[r2SCAN shifted to the HSE06 gap] cubic Ra2MgNpO6 (radium magnesium neptunium oxide) (Fm-3m, cubic): direct absorption edge (α = 10 μm⁻¹) = 4.60 eV, linear absorption coefficient (direct transitions, 589 nm) = 0.00 per μm, photovoltaic efficiency limit of a 0.5 μm film from direct optical transitions = 0.0 %